Cd3MgBr8 (R-3m) was studied in r2SCAN+rVV10 shifted to the HSE06 gap, where its refractive index at 589 nm (across c) equals 2.01 and its refractive index at 589 nm (along c) equals 1.98.
Within r2SCAN+rVV10 shifted to the HSE06 gap, BiZnCa2Sb (Pmmn) is found to have a refractive index at 589 nm (along a) of 5.04, a refractive index at 589 nm (along b) of 5.59 and a refractive index at 589 nm (along c) of 4.58.